We ran r2SCAN+rVV10 on rhombohedral PtMn3Te8 in R-3m and found that its mean Bader charge (Mn) is 0.85 e, its mean Bader charge (Pt) is -0.38 e and its mean Bader charge (Te) is -0.27 e.
When triclinic GaCo4Fe7 in P-1 is calculated with r²SCAN, the mean Bader basin volume (Fe) is 11.4 Å³, the mean Bader basin volume (Co) is 11.9 Å³ and the mean Bader basin volume (Ga) is 12.8 Å³.
We ran r²SCAN on Ta3Al2Si4 in C2 and found that its plasma frequency is 3.78 eV, its rms Fermi velocity is 7.31 ×10⁵ m/s, its resistivity times mean free path is 26.6 ×10⁻¹⁶ Ω m², its lowest plasma frequency is 3.45 eV, its highest plasma frequency is 4.01 eV and its resistivity times mean free path along best axis is 24.1 ×10⁻¹⁶ Ω m².
When a substitutional chlorine impurity at the oxygen site (Cl_{O}) in monoclinic Bi3LiO4At2 in C2 (substitution level 1/12) is calculated with HSE (remark: doubtful: it includes the strain energy of another functional's geometry), the substitution energy is 2.54 eV.
We ran r2SCAN+rVV10 on PdTe2O5 in C2/c and found that its shear modulus is 29.1 GPa, its Young's modulus is 72.1 GPa, its Poisson ratio is 0.24, its density is 6.30 g/cm³, its hydrostatic bulk modulus is 44.4 GPa and its universal anisotropy index is 0.67.
We ran r²SCAN on rhombohedral GaMn3Zr2 in R-3m and found that its log moment slope with log volume is 1.12 and its hydrostatic bulk modulus is 91.4 GPa.
When rhombohedral Sc2SiTe in R-3m is calculated with HSE, the calculated band gap is 0.00 eV.
We ran HSE on orthorhombic La3NS3 (1 0 0) in Pnma (outermost layer LaS, subsurface S, from the bulk band edges) and found that its surface electron affinity is 3.03 eV.